Computed values

[r2SCAN with HSE06 band edges] Sr₂Zr₃O₈ (space group C2/m), Sr self-interstitial (remark: further charges may be stable): emission width at 300 K (hole capture at charge +1) = 0.65 eV
[r²SCAN] K₆CdO₄ (space group P6₃mc): strongest infrared line = 233 cm-1, strongest infrared line's intensity = 890 km/mol, total infrared intensity = 3715 km/mol, highest polar longitudinal frequency = 451 cm-1
[r²SCAN] tau7-Fe₂Al₃Si₃: absorption of a small sphere in water (400 to 700 nm) = 6.6 μm²/μm³, absorption of a small sphere in water (700 to 1350 nm) = 3.1 μm²/μm³
[r²SCAN] half-Heusler ScPdSb (space group F4̄3m): elastic constant (C11) = 161 GPa, elastic constant (C12) = 82.9 GPa, elastic constant (C44) = 60.2 GPa